Calculated properties

When W3Ni2N (P4132) is calculated with DFT (r2SCAN), the unit cell volume is 290.6 Å³ and the number of atoms in the cell is 24.

When Zn5SeTe4 (I-4) is calculated with SevenNet-0 (machine-learned potential), the unit-cell volume is 566.8 Å³ and the number of formula units Z is 2.

When Ti4Ru6Bi2SbAs (Cm) is calculated with DFT (PBEsol), the unit cell volume (28 atoms) is 465.4 Å³ and the volume per atom is 16.62 Å³.

When La8Zn7C8Sb (Cm) is calculated with DFT (r2SCAN), the conventional cell volume (48 atoms) is 992.6 Å³.

We ran DFT-LDA on pyrite-type FeTe2 (Pa-3) and found that its cell volume is 228.2 Å³, its number of formula units Z is 4 and its volume per atom is 19.02 Å³.

We ran DFT (r2SCAN) on Co3AgAu2Sb6 (R-3) and found that its unit cell volume (hexagonal axes) is 714.9 Å³ and its number of atoms in the cell is 36.

When Mg2HgHf3Ti3Ag3 (Cmm2) is calculated with HISS+SOC, the cell volume (24 atoms) is 460.6 Å³.

When Rh2B3 (P63/mmc) is calculated with hybrid DFT (HSE06), the unit cell volume is 96.01 Å³, the number of atoms in the cell is 10 and the volume per atom is 9.601 Å³.